First-principles data

Formula  Space group  Case  Functional  Result
stumpflite (PtSb)  -  (10-10) facet  RPBE  RPBE adsorption energy of H -0.03 eV
Pr3Cu4Sn4  Immm  (011) surface  RPBE  RPBE adsorption energy of H -0.05 eV
Ac1 Ga2 Ir3  P6/mmm  -  RPBE  RPBE adsorption energy of H -0.69 eV; DFT-RPBE CO adsorption energy -2.031 eV; RPBE adsorption energy of H relative to that of CO 1.34 eV